B1 Br1 N2 Sr2 [R-3m, #166]
functional: GW (G0W0@r²SCAN)
computed energy gap: 4.31 eV

film of Pm-3m HfRu(100) on P4/nmm WO3(001)
functional: r²SCAN+rVV10
shortest interatomic distance across the interface: 1.97 Å
interfacial dipole: -1.94 eV

film of P63/mmc Tc(10-11) on I41/amd HfSiO4(110)
functional: r²SCAN+rVV10 with HSE06 band edges
remark: this method failed a lab check: a barrier's change between two metals on one substrate
Ec − EF at the interface: 2.47 eV
EF − Ev at the interface: 4.82 eV

Ba2Mg3H10 [C2/m], at 600 K
functional: r²SCAN
lattice thermal conductivity κL in the a direction: 2.1 W m⁻¹ K⁻¹
lattice thermal conductivity κl in the b direction: 2.8 W m⁻¹ K⁻¹
lattice part of the thermal conductivity along c: 1.8 W m⁻¹ K⁻¹

KNdGeS4 [P21], at 300 K
functional: r²SCAN+rVV10
lattice thermal conductivity κL of an individual 100 nm crystallite along the a axis: 1.0 W m⁻¹ K⁻¹
lattice contribution to the thermal conductivity along b within one grain of size 100 nm: 0.91 W m⁻¹ K⁻¹
intragrain lattice thermal conductivity along c for a grain size of 100 nm: 0.49 W m⁻¹ K⁻¹

Mn1 N2 W1 [Pbcm, #57], (001) face
functional: r²SCAN
remark: on (001), next to Mn
activation barrier Ea for H2(ads) dissociation calculated with the r2SCAN functional: 0.03 eV
transition-state (TS) energy for H2 splitting at the r2SCAN level: -0.41 eV
r2SCAN energy of H2 fragments coadsorbed on neighboring sites: -1.18 eV

In2 Se6 Zn3 [R3, #146]
functional: r²SCAN+rVV10
11 component of the elastic stiffness tensor in Voigt notation: 80.2 GPa
12 component of the elastic stiffness tensor in Voigt notation: 35.8 GPa
13 component of the elastic stiffness tensor in Voigt notation: 22.6 GPa
33 component of the elastic stiffness tensor in Voigt notation: 94.3 GPa
44 component of the elastic stiffness tensor in Voigt notation: 18.1 GPa
14 component of the elastic stiffness tensor in Voigt notation: 0.0 GPa

Co1 O8 Ta2 Ti1 [C2/m, #12]
functional: HSE06, on the structure from r²SCAN+U
high-frequency relative permittivity: 5.18

Sc5Si3 on top of Si(100), with Se segregation
functional: r²SCAN
specific interfacial energy: 0.51 J/m²

pyrochlore Tb2Zr2O7
functional: r²SCAN
shear modulus of elasticity: 98.3 GPa
tensile modulus: 250 GPa

Ag1 Br6 Cs1 Pb2 [R3, #146]
functional: r²SCAN+rVV10
6p orbital population per Pb atom (occupied states): 1.4
4p orbital population per Br atom (occupied states): 5.5
normalized first moment of the occupied Br 4p projected density of states about the VBM: -2.00 eV

Ag2 S1 Te3 [Cc, #9]
functional: r²SCAN+rVV10
shear modulus of elasticity: 14.7 GPa
tensile modulus: 36.1 GPa
Poisson's ratio ν: 0.23
crystallographic density Dx: 6.69 g/cc
B: 17.4 GPa
Ranganathan–Ostoja-Starzewski anisotropy index: 2.4